crystal; symmetry; method; result
Sb₂SSeTe; R3m; PET-MAD-S 1.6+D3(BJ) (machine-learned potential); cell volume V (hexagonal axes, 15 atoms) 417.0 Å³
SbF₃; R3̄; r²SCAN+D4; "cell volume V (hexagonal axes, Z = 6) 406.6 Å³; volume per atom 16.94 Å³"